At the DFT (PBE) level, PdBe (Pm-3m) (on the lattice of PdCu) shows a density of states within about 0.2 eV of the Fermi level of 0.484 states/eV per atom and a mean Fermi velocity of 6.066 10⁵ m/s.
According to TPSS, Ba2Ag2CSe (P-6m2) (at 1 GPa) (remark: doubtful) has a density of states within about 0.2 eV of the Fermi level of 0.087 states/eV per atom.
According to r2SCAN meta-GGA, gamma-MoC has a density of states within about 0.2 eV of the Fermi level of 0.195 states/eV per atom, a mean Fermi velocity of 5.847 10⁵ m/s, a Drude plasma energy (mean over directions) of 4.178 eV, a Drude plasma energy (in the basal plane) of 4.363 eV, a Drude plasma energy (along c) of 3.780 eV and a resistivity times mean free path, ρλ (mean over directions) of 17.20 10⁻¹⁶ Ω m².
According to DFT-LDA, IrPtAl2 (P4/mmm) has a density of states within about 0.2 eV of the Fermi level of 0.223 states/eV per atom and a mean Fermi velocity of 9.099 10⁵ m/s.